Calculated properties

crystal & space group & system & method & result \\
\hline
In3Th & Pm-3m & - & Eliashberg theory (on r2SCAN's linear response, with PBEsol's spin-orbit correction) & Sommerfeld constant from r2SCAN with any spin-orbit coupling correction included 6.32 mJ/(mol K²); anisotropic Eliashberg Tc with the r2SCAN functional (incl. SOC correction, if any) 0.0 K; EPC constant λ (r2SCAN, SOC-corrected where applicable) 0.36; isotropic Eliashberg T_c (r2SCAN, SOC-corrected where applicable) 0.0 K; λ × mean-squared phonon energy 45.6 meV²; Allen-Dynes logarithmic average frequency ω_ln (r2SCAN, any SOC correction included) 9.9 meV \\
Cd5SSe3Te & R3m & +2.4% uniaxial deformation along [11-20] & HSE & computed energy band gap 0.74 eV \\